Computed values

BiReO4 in Cmcm, #63
functional: DFT (r2SCAN)
imaginary dielectric function ε2 (interband only) at 3 eV: 2.1
imaginary dielectric function ε2 (interband only) at 5 eV: 5.2

BiInO4 in Cmmm, #65
functional: DFT (r2SCAN)
imaginary dielectric function ε2 (interband only) at 3 eV: 2.7
imaginary dielectric function ε2 (interband only) at 5 eV: 2.1